compound	symmetry	functional	result
Sn4GeTe5	R-3m	r2SCAN	conventional cell volume (hexagonal axes) 934.0 Å³; number of formula units Z 3; volume per atom 31.13 Å³
Ag₆SbAsO₈	#195	r2SCAN	conventional cell volume (Z = 1) 239.8 Å³
Hg₂Cd	#160	vdW-DF-cx	conventional cell volume (hexagonal axes) 205.7 Å³; number of formula units Z 3; volume per atom 22.86 Å³
In4AlP3Sb2	Imm2	HSE06	conventional cell volume 559.7 Å³; number of formula units Z 2